Pb$_{4}$Br$_{4}$ICl$_{3}$ (Cm, monoclinic) by hybrid DFT (HSE06) (remark: doubtful: it includes the strain energy of another functional's geometry) → E$_{mix}$ (ref. PbBrI and PbBrCl, both P21/m) 17.95 meV/atom